## Bi7Nb3O18 (P1), fluorine dopant on an oxygen site (F_{O}), on the 1a site, fractional coordinates 0.31, 0.47, 0.93
r2SCAN with HSE06 band edges results
remark: further charges may be stable
unpaired electrons (charge +1): 0.00
unpaired electrons (charge 0): 1

## CuMo2O7 (C2)
r²SCAN results
largest atomic moment: 0.62 μB
magnetisation: 0.00 T
lead of parallel spins over the best other order: -27 meV per magnetic atom